We ran r2SCAN+rVV10 on the Pd-Sn compound Pd13Sn2 (space group P-1, No. 2) and found that its particle elongation (Gibbs–Wulff construction) is 1, its equilibrium morphology flatness is 1.008, its weighted surface energy of the Wulff shape is 1.81 J/m2, its nanoparticle formation energy (size 5 nm) is -0.083 eV atom⁻¹ and its Wulff shape sphericity Ψ is 0.93.
When the La-Mg-Au-In compound LaMg2AuIn (space group I4mm, No. 107) is calculated with r2SCAN, the atomic volume is 24.9 Å^3/atom.
We ran r2SCAN on a (001) slab of cadmium zirconium fluoride (CdZrF6) (space group Fm-3m, No. 225) (4.2 Å thick film) and found that its E_surf is 0.37 J/m2.
When Ac2NpO5 (space group C2/c) is calculated with r2SCAN+U, the net magnetic moment μ is 0.38 μB per atom.
When the Co-Ni-In compound Co5NiIn2 (space group I4/mmm, No. 139) is calculated with r2SCAN (remark: doubtful: it includes the strain energy of another functional's geometry), the formation energy per atom is 0.19 eV atom⁻¹.
When the N_O-Zr_Ga associate in beta-Ga2O3 (space group C2/m, No. 12) is calculated with r2SCAN (remark: N_O–Zr_Ga(+5) may not be converged; the host may rearrange around N_O–Zr_Ga(+5)), the binding energy E_b for (N_O–Zr_Ga)^{5+} formed from N_O^{4+} + Zr_Ga^{1+} (isolated defects minus complex) is -2.32 eV.
When the Zr-Rh-Sn compound Zr6RhSn2 (space group P-62m, No. 189) is calculated with r2SCAN, the avg. Bader vol. (Zr) is 18.3 Å3, the avg. Bader vol. (Rh) is 26.6 Å3 and the avg. Bader vol. (Sn) is 30.4 Å3.
We ran r2SCAN on a self-localized hole in beryllium zinc tin arsenide (BeZnSn2As4) (space group I-4, No. 82) (remark: no self-trapped carrier was found) and found that its trapping energy E_trap is 0.00 eV.
When In4As3Sb (space group R3m) (-0.5% biaxial strain in the (0001) plane) is calculated with PBEsol, the atomic volume is 29.5 Å^3/atom.
We ran r2SCAN on ruthenium iridium oxide (Ru7IrO16) (space group Immm, No. 71) (calculated at 600 K) and found that its Λ_median of heat-carrying phonons is 75 nm, its median v_g (heat carriers) is 4.0 km s⁻¹ and its median τ of heat-carrying phonons is 16 ps.
We ran r2SCAN+rVV10 on R-3m AgInO2(11-20) on R-3m NiBr2(0001) and found that its interface separation energy is 0.35 J/m2, its shortest nearest-neighbour distance across the interface is 3.14 Å and its interface dipole potential step ΔV is 0.05 eV.
We ran r2SCAN+rVV10 on a (0001) slab of zinc aluminum boride (ZnAl2B6) (space group P6/mmm, No. 191) and found that its E_surf is 1.32 J/m2.